Simulation summary

Crystal	Space group	Functional	Interband ε2 at 0.5 eV	Interband ε2 at 0.75 eV	Interband ε2 at 1 eV	Interband ε2 at 1.25 eV	Interband ε2 at 1.5 eV	Interband ε2 at 2 eV
CaRh3P2	#12	r2SCAN meta-GGA	37	38	34	29	28	21